Simulation summary

compound & space group & functional & volume of the unit cell [Å³] & number of formula units Z \\
\hline
TiNbPd4 & Cmmm, no. 65 & r2SCAN & 187.0 & 2 \\